DFT results

InGa5B2N8 (#160) by GGA-PBEsol → enthalpy of formation -0.36 eV/atom